Simulation summary

| formula | space group | system | method | remark | formation energy for EF in the middle of the band gap [eV] |
|---|---|---|---|---|---|
| sulvanite-type Cu3NbS4 | - | fluorine-on-sulfur substitution (FS), at the chemical potential limit most favorable to the defect | r²SCAN with HSE06 band edges | - | 1.82 |
| GaAlN2 | P3m1 | interstitial N, in the growth that favours it most | r²SCAN with HSE06 band edges | - | 5.58 |
| zinc-blende GaAs | F-43m | interstitial N, in the growth that favours it most | r²SCAN with HSE06 band edges | - | 4.07 |
| tetragonal rutile SnO2 | - | cobalt at an interstitial site (Co(i)), at the chemical potential limit most favorable to the defect | r²SCAN with HSE06 band edges | further charges may be stable | -0.30 |
| La2O2(O2) | C2/m | vacant oxygen site (VO), 4i, frac. coords. 0.15 0 0.86, atomic μ fixed by the host's decomposition phases | r²SCAN with HSE06 band edges | further charges may be stable | -0.57 |
| MgZnO2 | P3m1 | interstitial Mg, in the growth that favours it most | r²SCAN with HSE06 band edges | further charges may be stable | 1.88 |
| ScAl3C3 | P63/mmc | magnesium-on-scandium substitution (MgSc), at the chemical potential limit most favorable to the defect | r²SCAN with HSE06 band edges | - | 0.10 |
| SrSnS3 | Pnma | Sn on Sr's site, in the growth that favours it most | r²SCAN with HSE06 band edges | further charges may be stable | 0.27 |
| CaIr2P2 | P3221 | sulfur-on-phosphorus substitution (SP), at the chemical potential limit most favorable to the defect | r²SCAN with HSE06 band edges | - | 2.37 |
| Rb3PdH5 | P4/mbm | calcium-on-rubidium substitution (CaRb), lattice site 4h, frac. coords 0.18 0.68 0.5, host decomposition products as atomic reservoirs | r²SCAN with HSE06 band edges | further charges may be stable | 0.14 |
| Au3SbS3 | R3c | S vacancy, in the growth that favours it most | r²SCAN with HSE06 band edges | further charges may be stable | 1.46 |
| As2SeS2 | P21/c | interstitial S, in the growth that favours it most | r²SCAN+rVV10 with HSE06 band edges | - | 0.81 |
| Ag2CdGeTeSe3 | Cm | hydrogen at an interstitial site (H(i)), at the chemical potential limit most favorable to the defect | r²SCAN+rVV10 with HSE06 band edges | - | 1.30 |
| CuInHfS4 | Imma | fluorine-on-sulfur substitution (FS), 8h position, fractional coordinates 0, 0.01, 0.25, optimal growth conditions for forming this defect | r²SCAN with HSE06 band edges | further charges may be stable | 0.27 |
| weberite-type Ca2Sb2O7 | - | calcium on the antimony site (CaSb), 4d site at (0.25, 0.25, 0.75), at the chemical potential limit giving the lowest defect formation energy | r²SCAN with HSE06 band edges | further charges may be stable | 4.39 |
| Rb4Mg3H10 | Cmce | magnesium interstitial (Mg(i)), assuming phase equilibrium with the bulk decomposition products | r²SCAN with HSE06 band edges | further charges may be stable | 1.47 |